Computed values

r2SCAN+rVV10 predicts that the neutral point defect V_O in Te2SO7 in Pmn21, no. 31 (O-rich growth, Wyckoff site 4b at x = 0.14, y = 0.48, z = 0.36) has a unrelaxed formation energy of 3.04 eV and a change of net moment of 0.0 μB.

DFT (r2SCAN) predicts that the neutral point defect V_Al in Al4NiYGe2 in R-3m, no. 166 (Wyckoff 6c, x = 0, y = 0, z = 0.42, aluminum-rich) has a unrelaxed formation energy of 2.80 eV and a change of net moment of 0.0 μB.

DFT (r2SCAN) predicts that a neutral C vacancy in Zr3SiC in Cmcm (C-rich) has a unrelaxed formation energy of 2.68 eV and a change of net moment of 0.0 μB.

r2SCAN+rVV10 gives the neutral point defect V_Hf in Hf3Te2 in I4/mmm, no. 139 (4e site (0, 0, 0.41), under Hf-rich conditions) a unrelaxed formation energy of 2.77 eV.

DFT (r2SCAN) gives the neutral point defect V_Ga in ordered Ga0.25Al0.75N in Pmn21, no. 31 (under gallium-rich conditions) a unrelaxed formation energy of 8.10 eV and a change of net moment of 3 μB.

DFT (r2SCAN) predicts that the neutral point defect V_As in Mg2AsN3 in Cmc21, no. 36 (under arsenic-rich conditions) (remark: ends as N on As's site beside a vacancy of N) has a unrelaxed formation energy of 10.60 eV and a change of net moment of 1 μB.

DFT (r2SCAN) gives the neutral point defect V_Zr in In4Rh2Zr5 in Pbam, no. 55 (2a position, fractional coordinates 0, 0, 0, zirconium-rich environment) a unrelaxed formation energy of 1.69 eV and a change of net moment of 0.0 μB.

DFT (r2SCAN) gives the neutral point defect V_N in Ta5N6 in P63/mcm, no. 193 (under nitrogen-rich conditions) a unrelaxed formation energy of 3.16 eV and a change of net moment of 0.0 μB.

DFT (r2SCAN) predicts that the neutral point defect V_Rh in Rh2LaSi2 in I4/mmm, no. 139 (under rhodium-rich conditions) has a unrelaxed formation energy of 3.05 eV and a change of net moment of 0.0 μB.

DFT (r2SCAN) gives the neutral point defect V_La in Y3LaS6 in P21/m, no. 11 (under lanthanum-rich conditions) a unrelaxed formation energy of 10.06 eV.

r2SCAN+rVV10 predicts that the neutral point defect V_Te in stannite ZnCu2SiTe4 (under tellurium-rich conditions) has a unrelaxed formation energy of 3.50 eV and a change of net moment of 0.0 μB.

DFT (r2SCAN) predicts that the neutral point defect V_B in danburite (CaSi2B2O8) (under boron-rich conditions) has a unrelaxed formation energy of 12.45 eV and a change of net moment of 1 μB.